1. Zr2SeS5 (Pm): r2SCAN+rVV10 volume of the unit cell 173.0 Å³, number of formula units Z 1
2. tetragonal MgHgZn2Se4 (I-42m, #121): r2SCAN unit cell volume 402.4 Å³, number of atoms in the cell 16
3. hexagonal Ni2Cu3Al3 (P-6m2, #187): MACE-MPA-0 (machine-learned potential) volume of the unit cell (8 atoms) 105.9 Å³
4. Ag4SrP2 (R-3m): PBEsol unit cell volume (hexagonal axes) 399.6 Å³, number of atoms in the cell 21
5. monoclinic TaWN2 (Cm, #8): PET-OMat-S (machine-learned potential) volume of the unit cell (Z = 4) 200.7 Å³, volume per atom 12.54 Å³
6. CsKSb2SSe3 (P1): SevenNet-0 (machine-learned potential) volume of the unit cell 314.2 Å³, number of formula units Z 1
7. HfZr3S8 (P-42m): SevenNet-0 (machine-learned potential) cell volume 247.7 Å³, number of formula units Z 1
8. TiTa2Ru (Immm): r2SCAN+rVV10 volume of the conventional unit cell (8 atoms) 129.6 Å³
9. E-type Gd2Si2O7 (Pnma, #62): r2SCAN+rVV10 unit cell volume 576.0 Å³, number of formula units Z 4
10. orthorhombic LaO(NO3) (Pcca, #54): r2SCAN+rVV10 unit cell volume (Z = 4) 305.3 Å³, volume per atom 12.72 Å³
11. rhombohedral Mg3TeO6 (R-3, #148): r2SCAN cell volume V (hexagonal axes, 60 atoms) 657.0 Å³
12. Ti4AlC2O (P-6m2): OFR2 unit cell volume 94.06 Å³, number of formula units Z 1